DFT results

r2SCAN meta-GGA predicts that Mg3ZrRh4 (P4/mmm) has an average interband dielectric loss factor ε″ over the 800–2500 nm band of 31.

r2SCAN meta-GGA gives Cs4Np3Si4O17 (C2/m) an electron density-of-states effective mass of 6.3 m_e, an effective density of states in the conduction band at 300 K of 4e+20 cm⁻³, a separation between the lowest conduction band and the next one of the same spin of 0.78 eV, a hole effective mass of 27 m_e, a m*_DOS,h of 9.5 m_e and an effective density of states for holes at T = 300 K of 7.4e+20 cm⁻³.

HSE06 hybrid DFT gives AcRuSiH (P4/nmm) a calculated SOC-corrected band gap of 0.00 eV.

DFT (PBEsol) gives NiGaAl (F-43m) a Debye temperature (elastic) of 394.3 K.

PET-OMat-S (machine-learned potential) gives MgHg2ZnTe4 (P-4m2) (on the lattice of CdHg2ZnTe4) a lowest optical phonon frequency at Γ (imaginary shown as negative) of 23.88 cm-1.

r2SCAN+rVV10 gives hexagonal Ru(0001) deposited on cubic AlAs(111)A a minimum atom–atom distance between film and substrate of 2.52 angstrom and an interfacial dipole shift of 1.53 eV.

r2SCAN meta-GGA gives Nb5B6 (Cmmm) a plasma energy ħω_p of 4.99 eV, a root mean square (RMS) electron velocity on the Fermi surface of 6.20 ×10⁵ m/s, an electrical resistivity times electron MFP of 12.8 ×10⁻¹⁶ Ω m², a minimum plasma energy ħω_p of 4.70 eV, a max. plasma freq. of 5.23 eV and a ρ_0λ along the best axis of 11.6 ×10⁻¹⁶ Ω m².

r2SCAN meta-GGA predicts that Pt4Zn3Al (P4/mmm) has a mean atomic volume of 14.2 Å^3/atom.

r2SCAN meta-GGA predicts that Sr2N (R-3m) has an energy of the highest-frequency phonon mode of 51 meV.

r2SCAN meta-GGA predicts that Y5Zn2In (I4/mcm) has a nearest-neighbour spacing d(Zn–Zn) of 2.92 angstrom, a NN Y–Zn separation of 3.02 angstrom and a NN Y–In separation of 3.32 angstrom.

r2SCAN meta-GGA gives Sc3HfAs4 (Cmmm) a mean atomic volume of 20.2 Å^3/atom.

r2SCAN meta-GGA gives Sc2Ti3Ge4 (P21/c) a mean Sc Bader volume of 11.7 Å3, a mean Ti Bader volume of 11.4 Å3 and a mean Ge Bader volume of 24.5 Å3.

r2SCAN meta-GGA predicts that TiRuRhGa (F-43m) has a mean vibrational wavenumber of the Ti sublattice of 249 cm-1, a mean vibrational wavenumber of the Ru sublattice of 189 cm-1, a mean vibrational wavenumber of the Rh sublattice of 179 cm-1 and a mean vibrational wavenumber of the Ga sublattice of 190 cm-1.

r2SCAN meta-GGA predicts that the GeMoO4 (3 1 -1) surface (C2/m) has a surface energy of 1.10 J m⁻².

r2SCAN+rVV10 shifted to the HSE06 gap gives La3CuSe6 (P21/m) a calculated absorption edge offset above E_g of 0.13 eV, an optical absorption edge at 10 μm⁻¹ (direct transitions only) of 2.02 eV and a η_max of an ideal 0.5 μm thick solar cell (direct transitions only) of 23.6 %.

r2SCAN meta-GGA predicts that MgAu5Zn (P4/mmm) has a worst-axis ρ_0λ of 11.8 ×10⁻¹⁶ Ω m².

r2SCAN+rVV10 gives CrTeS (P3m1) a DOS(E_F) (with SOC) of 0.37 per eV per atom.

N12 predicts that MgAg2SiTe4 (I-42m) has a mean atomic volume of 30.6 Å^3/atom.

r2SCAN+rVV10 predicts that hexagonal Si3N4(10-10) deposited on hexagonal Ti(0001), which rearranged (remark: this method missed its lab check) has a clamped-ion relative permittivity of the film in the thickness direction of 4.02.

r2SCAN+U gives NaSrNpCl6 (P-31c) a ΔE_hull of 73 meV/atom and a ρ_calc of 3.38 g/cm3.

r2SCAN+rVV10 gives Y3BiP2 (P-3m1) an absorption cross section per unit volume of a small sphere in water from 400 to 700 nm of 14 μm²/μm³ and an absorption cross section per unit volume of a small sphere in water from 700 to 1350 nm of 6.1 μm²/μm³.

HSE06 hybrid DFT gives LiBa2CoH6 (P-3m1) a calculated smallest direct band-gap energy E_g,dir of 1.74 eV.

r2SCAN meta-GGA predicts that Nb2VCo9 (P4/mmm) has a Curie temperature (Tc) of 590 K, a magnetic ordering temperature in the mean-field approximation of 894 K, a Curie–Weiss temperature of -519 K and a magnon band width of 823 meV.

PET-OMAD-S (machine-learned potential) predicts that Sc4InN5 (I4/m) has a K_0 of 197 GPa.